First-principles data

At the DFT (PBEsol) level, Lu3YO6 in R-3 shows a unit cell volume (hexagonal axes, Z = 6) of 843.3 Å³.
At the r²SCAN+rVV10 level, barium monogermanide in I4₁/amd, No. 141 shows a cell volume of 526.1 Å³ and a number of atoms in the cell of 16.
According to DFT (r2SCAN), Ag₃O₈P₂Pb in C2/m, No. 12 has a volume of the unit cell of 369.3 Å³ and a number of formula units Z of 2.
According to DFT (PBE), half-Heusler MgNiBi in F-43m has a unit cell volume of 247.3 Å³ and a number of formula units Z of 4.
At the hybrid DFT (HSE06) level, zinc silicate-III shows a unit cell volume of 352.5 Å³ and a number of atoms in the cell of 28.
At the DFT (PBEsol) level, AlBGa₂N₄ in Amm2, No. 38 shows a volume of the unit cell of 154.9 Å³ and a number of formula units Z of 2.
According to DFT (LDA), tin sesquiselenide in R-3m, No. 166 has a unit cell volume (hexagonal axes, Z = 3) of 364.5 Å³ and a volume per atom of 24.30 Å³.
At the PET-MAD-S 1.6 (machine-learned potential) level, In₅S₄Tl₃ in P3m1, No. 156 shows a volume of the unit cell (Z = 1) of 327.9 Å³.
According to RPBE, AgTiS2 in P-3m1 has a conventional cell volume (Z = 1) of 73.43 Å³.
At the DFT (r2SCAN) level, Co₅Fe₉Gd₄ in R-3m, No. 166 shows a conventional cell volume (hexagonal axes, Z = 3) of 825.7 Å³.
According to DFT (LDA), ordered Cd₀.₅Hg₀.₅Se₀.₅Te₀.₅ in R3m, No. 160 has a conventional cell volume (hexagonal axes, 12 atoms) of 367.6 Å³ and a volume per atom of 30.64 Å³.
According to SevenNet-l3i5 (machine-learned potential), α-Sn in Fd-3m has a unit-cell volume (8 atoms) of 294.6 Å³.
According to PET-OMat-S (machine-learned potential), PtNiSi2 in Pmn21 has a unit cell volume of 110.6 Å³ and a number of formula units Z of 2.
At the DFT (PBEsol) level, I₆SrTh in R-3, No. 148 shows a unit cell volume (hexagonal axes) of 1078 Å³, a number of atoms in the cell of 24 and a volume per atom of 44.92 Å³.
At the SevenNet-0 (machine-learned potential) level, MoRu₉ in P-6m2, No. 187 shows a volume of the conventional unit cell (10 atoms) of 142.0 Å³.
According to MACE-MPA-0 (machine-learned potential), AsAuCa in P-6m2, No. 187 has a unit cell volume (Z = 1) of 69.14 Å³.
According to vdW-DF-cx, elpasolite Cs2LiLaCl6 in Fm-3m has a unit cell volume (40 atoms) of 1205 Å³.
At the SevenNet-0 (machine-learned potential) level, As₂Ni₂Sr in I4/mmm, No. 139 shows a unit cell volume (Z = 2) of 180.0 Å³.
According to PET-MAD-S 1.6 (machine-learned potential), Pt₂SnSrTi in I-4m2, No. 119 has a volume of the unit cell of 217.4 Å³, a number of formula units Z of 2 and a volume per atom of 21.74 Å³.
At the MACE-MPA-0 (machine-learned potential) level, B₂O₆PtSr in R-3, No. 148 shows a unit cell volume (hexagonal axes) of 355.0 Å³ and a number of atoms in the cell of 30.
According to DFT (PBEsol), rock-salt LaS in Fm-3m has a volume of the unit cell (8 atoms) of 195.6 Å³.
At the r²SCAN+SOC level, B₁₃Ge₂ in R-3m, No. 166 shows a volume of the unit cell (hexagonal axes) of 419.4 Å³, a number of atoms in the cell of 45 and a volume per atom of 9.320 Å³.
According to r²SCAN+SOC, CuTh₂ in I4/mcm, No. 140 has a volume of the conventional unit cell (Z = 4) of 305.5 Å³ and a volume per atom of 25.46 Å³.
According to DFT (PBEsol), Sn6Ge2Te5Se3 in Immm has a cell volume of 890.4 Å³ and a number of atoms in the cell of 32.
At the HISS level, As₆Ga₄In₃N in Cm, No. 8 shows a unit cell volume of 630.9 Å³ and a number of formula units Z of 2.
According to DFT (r2SCAN), TiAlSi in Fdd2 has a cell volume (24 atoms) of 364.9 Å³ and a volume per atom of 15.20 Å³.
According to DFT (PBEsol), BaSr3S2H4 in Cm has a volume of the conventional unit cell of 430.5 Å³ and a number of formula units Z of 2.
According to PBE+D3(BJ), ordered HfS₀.₅Se₀.₅Te in P3m1, No. 156 has a unit-cell volume (6 atoms) of 154.9 Å³ and a volume per atom of 25.82 Å³.
According to DFT (r2SCAN), ordered In₀.₈Al₀.₂P in R3m, No. 160 has a unit cell volume (hexagonal axes, 30 atoms) of 739.8 Å³.
According to DFT (r2SCAN), K₄O₄Te in P-1, No. 2 has a unit-cell volume of 363.2 Å³ and a number of atoms in the cell of 18.
According to hybrid DFT (HSE06), Cl₄CuNa₃ in I-42m, No. 121 has a cell volume V (Z = 2) of 433.3 Å³ and a volume per atom of 27.08 Å³.
According to r²SCAN+rVV10, orthorhombic calcium metaplumbate has a volume of the unit cell (Z = 4) of 270.8 Å³.